Computed values

[r2SCAN] KLiBeS2 (space group I-4m2): m_e* in the ab plane = 0.38 m0, effective electron mass in the c direction = 0.78 m0
[r2SCAN] Mg6AgSn5 (space group Cmmm): real dielectric function ε_1(633 nm) = -22, imaginary relative permittivity (2nk) at 633 nm = 15
[r2SCAN+SOC] Ag9GaS6 (space group P1), electrons (remark: The undoped crystal's own electrons and holes change the coefficient by 10 μV/K or more up to 10¹⁸ per cm³ at 600 K and up to 10¹⁹ at 900 K, and the second set's often at heavier doping and lower temperature too. Those values hang on the gap, and on giving electrons and holes the same relaxation time. r2SCAN usually makes a gap too narrow. HSE06 gives these bands a gap of 0.89 eV): peak τ-scaled power factor σS²/τ at room temperature = 1.3 ×10¹⁰ W/(m K² s), peak τ-scaled power factor σS²/τ at 600 K = 3.6 ×10¹⁰ W/(m K² s), peak τ-scaled power factor σS²/τ at 900 K = 6.7 ×10¹⁰ W/(m K² s)
[r2SCAN] SrMgAuGa2 (space group Imm2): modulus of the magnesium nuclear quadrupole coupling e²Qq/h = 1.90 MHz, highest-frequency Mg NQR line = 0.559 MHz
[r2SCAN] potassium rhodizonate (KC3O3): E(VB) − E(VB−1) = 0.00 eV
[r2SCAN] Sc4GaTeSe2 (space group P2/m): mean atomic volume = 22.0 Å^3/atom
[r2SCAN+rVV10] Au3TaTe4 (space group P-43m): tantalum electric field gradient (V_zz) = 0.00 ×10²¹ V/m², tellurium electric field gradient (V_zz) = -15.9 ×10²¹ V/m², asymmetry parameter of the electric field gradient at Te = 0.00
[r2SCAN+SOC] Mg3CdTe4 (space group P-43m), electrons: peak τ-scaled power factor σS²/τ at room temperature = 2.2 ×10¹⁰ W/(m K² s), peak τ-scaled power factor σS²/τ at 600 K = 7.7 ×10¹⁰ W/(m K² s), peak τ-scaled power factor σS²/τ at 900 K = 17 ×10¹⁰ W/(m K² s)
[HSE06] Ba2Ag (space group P-3m1), (10-10) surface plane, 8.2 Å film: calculated VBM–CBM gap = 0.00 eV
[r2SCAN] HfZrCTe (space group R3m): centre of gravity of the occupied Te 5s states with respect to the Fermi energy = -12.79 eV, occupation n_5p per Te atom = 4.4, centre of gravity of the occupied Te 5p states with respect to the Fermi energy = -4.43 eV
[r2SCAN] Cs2RbScF6 (space group I4/m): energy above hull (E_hull) = 0.0 meV/atom, cohesive energy = 4.71 eV atom⁻¹, ρ_calc = 4.12 g/cm^3
[r2SCAN] HfTiMoPd (space group P4mm): ρλ figure of merit for basal-plane transport = 10.92 10⁻¹⁶ Ω m², out-of-plane (c-axis) ρλ product = 19.25 10⁻¹⁶ Ω m²
[HSE06] Cd2Ge2AsP3 (space group C2), (11-1) surface plane, terminated by P over Ge, from the bulk band edges: E_vac − E_CBM = 4.17 eV
[r2SCAN] Sr2YBiO6 (space group P2_1/c): strontium electric field gradient (V_zz) = -5.11 ×10²¹ V/m², asymmetry parameter of the electric field gradient at Sr = 0.07, modulus of the strontium nuclear quadrupole coupling e²Qq/h = 37.7 MHz, highest-frequency Sr NQR line = 6.27 MHz, yttrium electric field gradient (V_zz) = 1.33 ×10²¹ V/m², asymmetry parameter of the electric field gradient at Y = 0.57
[r2SCAN] 4H-silicon carbide (space group P6_3mc), vacancy-vacancy pair (V_{Si}–V_{Si}) (remark: v_Si–v_Si(-3) can rearrange into a lower defect; the host may rearrange around v_Si–v_Si(-3); v_Si can rearrange into a lower defect): E_b ((V_{Si}–V_{Si})^3- formed from V_{Si}^2- + V_{Si}^1-, positive if bound) = -0.83 eV
[r2SCAN shifted to the HSE06 gap] La2AgInS5 (space group Cmc2_1): a-axis refractive index at 589 nm = 2.89, n_b(589 nm) = 2.88, refractive index n in the crystallographic c direction at λ = 589 nm = 2.93
[r2SCAN] CoTi3Te6 (space group R-3): E_form = -0.69 eV atom⁻¹
[r2SCAN] NbFe4Ru (space group F-43m), (100) surface, ending in half a plane of Ru over 2 Fe: surface energy σ = 2.69 J/m²
[WC] LiHfIrGe (space group F-43m): calculated smallest direct gap = 1.408 eV
[PBEsol] BeHgGeS4 (space group I-4): bulk modulus B_0 = 50 GPa
[r2SCAN] Cd3SbBr3 (space group Pm), on the lattice of Cd3SbI3: calculated smallest direct gap = 0.813 eV
[r2SCAN] Zr5CrSb2 (space group I4/mcm): ρ_calc = 7.19 g/cm^3, decomposition energy ΔE_d (compound minus competing phases) = 33 meV/atom, cohesive energy = 5.15 eV atom⁻¹, electronic density of states at the Fermi level N(E_F) = 0.75 per eV per atom
[r2SCAN+rVV10 shifted to the HSE06 gap] Rb2PbPuSe4 (space group P2/m): calculated absorption threshold measured from the band-gap energy = 0.33 eV, photon energy hν at the 10 per micron onset of direct absorption = 1.86 eV, absorption coefficient at 589 nm from direct transitions = 6.5 per μm, ideal PCE at 0.5 μm absorber thickness (direct transitions only) = 19.3 %
[r2SCAN] Ca2Pd4Sb3 (space group Cmce): volume-normalised absorption cross-section of a small spherical particle in water over 400–700 nm = 23 μm²/μm³, volume-normalised absorption cross-section of a small spherical particle in water over 700–1350 nm = 6.7 μm²/μm³